HSE predicts that an Er interstitial (Er(i)) in orthorhombic Er2HfS5 (#62) (remark: 4f levels left out) has a charge-state transition level (+3/+2) referenced to the VBM of 1.31 eV and a charge-state transition level (+3/+2) under the CBM of 0.77 eV.
MACE-MPA-0 (machine-learned potential) gives tetragonal Sc2LiCu2 (#139) (in the Sc2PtCu2 lattice) a Voigt–Reuss–Hill shear modulus of 30.61 GPa, a Young's modulus (Voigt–Reuss–Hill average) of 80.57 GPa, an elastic constant C11 of 101.5 GPa, an elastic constant C12 of 64.03 GPa, an elastic constant C13 of 58.36 GPa and an elastic constant C33 of 93.84 GPa.
r2SCAN+rVV10 gives orthorhombic SiSe (#36) an in-plane effective electron mass m*e,∥ of 0.30 m_e, an n-type DOS effective mass of 0.59 m_e, a conduction band effective density of states Nc at 300 K of 1.1e+19 per cm³, an energy offset of the second conduction band from the first of 1.25 eV, a mh* of 0.95 m_e and an in-plane hole effective mass of 0.94 m_e.
r²SCAN gives tetragonal Pd3ZnAl2 (#123) an elastic stiffness C11 of 196 GPa, an elastic stiffness C12 of 152 GPa, an elastic stiffness C13 of 152 GPa, an elastic stiffness C33 of 185 GPa, an elastic stiffness C44 of 88.6 GPa and an elastic stiffness C66 of 86.1 GPa.
r²SCAN gives tetragonal Nb2VRu3 (#123) a plasma frequency ωp of 4.68 eV, a Fermi velocity vF (rms) of 3.59 ×10⁵ m/s, a resistivity–mean free path product (ρλ) of 8.87 ×10⁻¹⁶ Ω m², a lowest plasma frequency ωp of 3.31 eV, a largest principal plasma frequency of 5.24 eV and a ρλ product along the best axis of 7.37 ×10⁻¹⁶ Ω m².
r²SCAN gives FeSi-type OsSi (600 K) a lattice thermal conductivity κL of 7.9 W/mK, an isotopically pure lattice thermal conductivity of 8.0 W/mK, a lattice thermal conductivity including grain-boundary scattering (100 nm grains) of 5.9 W/mK, a lattice heat diffusivity of 2.7 mm²/s, a heat capacity at constant volume (Cv) of 2.96 MJ/(m³ K) and a heat-capacity-weighted anharmonic phonon linewidth as a percentage of frequency of 1.1.
r²SCAN gives hexagonal C40 TiSi2 a linear thermal expansion coefficient αa at 300 K of 10.1 ×10⁻⁶ K⁻¹, a linear thermal expansion coefficient αb at 300 K of 10.1 ×10⁻⁶ K⁻¹ and a linear thermal expansion coefficient along the c axis at 300 K of 8.4 ×10⁻⁶ K⁻¹. As measured, TiSi2 (Fddd) has a linear thermal expansion coefficient of 12.5 10⁻⁶/K.
r²SCAN predicts that monoclinic NiIr2 (#8) has a density of states at the Fermi level with spin-orbit coupling of 1.11 per eV per atom and a binding energy per atom relative to free atoms (SOC included) of 5.73 eV atom⁻¹.
derived from AMSET without the carriers' screening of phonons (r2SCAN's bands fitted to HSE06's, with spin-orbit coupling), and from the phonons' Boltzmann equation (r2SCAN) predicts that tetragonal Cu2BeGeS4 (#121) has a maximum p-type thermoelectric figure of merit at 900 K (κL scaled from 300 K) of 0.56.
r2SCAN + SOC gives holes in C3H10CaCl2N2O4 (P-1) (remark: The holes are so heavy that they may hop rather than move in bands, which the calculation assumes) a Seebeck coefficient α for a doping density of 1e+18/cm³ at 300 K of 729 μV/K, a Seebeck coefficient α for a doping density of 1e+19/cm³ at 300 K of 530 μV/K, a Seebeck coefficient α for a doping density of 1e+20/cm³ at 300 K of 332 μV/K and a Seebeck coefficient α for a doping density of 1e+21/cm³ at 300 K of 134 μV/K.
r²SCAN gives LaInSn2 (P4/mmm) a distance between the nearest indium and tin atoms of 3.38 Å and a distance between the nearest lanthanum and tin atoms of 3.38 Å.
r2SCAN+rVV10 gives rhombohedral Bi3SbTe6 (#166) a ∂Eg/∂p of -130 meV/GPa, a computed band gap volume deformation potential of 3.61 eV, a computed hydrostatic deformation potential of the lowest direct gap (dE/d ln V) of 3.61 eV and a modulus of hydrostatic compression of 27.7 GPa.